Q: What does DFT-r2SCAN give for KNaCa₂Cl₆ (R3)?
A: The volume of the unit cell (hexagonal axes) is 846.0 Å³ and the number of formula units Z is 3.

Task: estimate the r2SCANh result for ZnTiN₂ (Pna2₁).
Answer: volume of the unit cell 190.6 Å³ and number of atoms in the cell 16

Task: estimate the DFT-r2SCAN result for SrCaMgAg (F4̄3m).
Answer: volume of the unit cell 487.5 Å³, number of atoms in the cell 16 and volume per atom 30.47 Å³

Q: What does DFT-PBEsol give for Au₂In₂BiSb (P4̄m2)?
A: The volume of the unit cell (Z = 1) is 151.0 Å³.

Task: estimate the DFT-r2SCAN result for CsCl-type PdCa.
Answer: volume of the unit cell (Z = 1) 43.03 Å³

Task: estimate the PBE+SOC result for wurtzite ZnTe.
Answer: volume of the unit cell 117.5 Å³, number of atoms in the cell 4 and volume per atom 29.38 Å³

Task: estimate the DFT-r2SCAN result for K₂ZrSiO₅ (P6₃/mmc).
Answer: volume of the unit cell (Z = 4) 529.2 Å³

Q: What does r2SCAN+D3(BJ) give for Mo5Se8Te2 (Cm)?
A: The volume of the unit cell (30 atoms) is 647.3 Å³.

Q: What does DFT-PBEsol give for Sc₂AlN₃ (Cm)?
A: The volume of the unit cell is 292.9 Å³ and the number of atoms in the cell is 24.

Q: What does PET-OMat-S (machine-learned potential) give for FeTaO₄ (F222)?
A: The volume of the unit cell is 307.3 Å³, the number of formula units Z is 4 and the volume per atom is 12.80 Å³.

Q: What does MACE-MPA-0 (machine-learned potential) give for Th2AlH4 (I4/mcm)?
A: The volume of the unit cell is 378.6 Å³ and the number of atoms in the cell is 28.

Task: estimate the SevenNet-0 (machine-learned potential) result for W₂Fe₃P (P6₃/mmc).
Answer: volume of the unit cell (Z = 2) 145.1 Å³ and volume per atom 12.09 Å³

Task: estimate the optB88-vdW result for As₂SnSe₅ (P1).
Answer: volume of the unit cell (8 atoms) 249.7 Å³

Q: What does DFT-r2SCAN give for HfZr₄Zn (P4/mmm)?
A: The volume of the unit cell is 129.7 Å³, the number of formula units Z is 1 and the volume per atom is 21.62 Å³.

Task: estimate the DFT (LDA) result for LiBaH₃ (Pm3̄m).
Answer: volume of the unit cell (Z = 1) 59.32 Å³

Task: estimate the PET-MAD-S 1.6+D3(BJ) (machine-learned potential) result for 2H-AgGaO2 (P63/mmc).
Answer: volume of the unit cell (Z = 2) 94.72 Å³ and volume per atom 11.84 Å³